Crystal  Symmetry  Theory  Result
C3In3Ti  P63/mmc, hexagonal  PBEsol  volume of the unit cell 210.0 Å³; number of formula units Z 2
zircon-type LuO4V  I41/amd, tetragonal  HSE06  unit cell volume 307.4 Å³; number of formula units Z 4
KS5SiTa  P1, triclinic  r2SCAN+rVV10  unit cell volume (Z = 2) 374.1 Å³
AgMnSnSe4  Imma  r2SCAN  unit cell volume 681.0 Å³; number of atoms in the cell 28
O4SiTi  Cmmm, orthorhombic  rigid-ion Morse (force field)  unit-cell volume 112.4 Å³; number of formula units Z 2; volume per atom 9.369 Å³
ThCr2Si2-type As2BaPd2  I4/mmm, tetragonal  RPBE  unit-cell volume 224.3 Å³; number of formula units Z 2; volume per atom 22.43 Å³
KO6SbW  Ima2, orthorhombic  r2SCAN  unit cell volume 547.6 Å³; number of atoms in the cell 36; volume per atom 15.21 Å³
Al2Li3  R-3m, rhombohedral  PBE  cell volume V (hexagonal axes, Z = 3) 243.6 Å³; volume per atom 16.24 Å³
IrRu2W  Ama2, orthorhombic  r2SCAN  volume of the unit cell 226.4 Å³; number of formula units Z 4
CuW2  I4/mcm, tetragonal  r2SCAN  cell volume V (12 atoms) 172.7 Å³
O7Y2Zr2 pyrochlore  -  HSE06  volume of the unit cell 1147 Å³; number of formula units Z 8
Mo3W5  P4/mmm, tetragonal  r2SCAN  cell volume V 126.5 Å³; number of formula units Z 1; volume per atom 15.81 Å³